## monoclinic Ca₂FePdO₆ (P2₁/c)
r2SCAN+U results
density: 5.03 g/cm³

## orthorhombic C₁₃H₁₂S₂ (P2₁2₁2)
r2SCAN+rVV10 results
bulk modulus: 12 GPa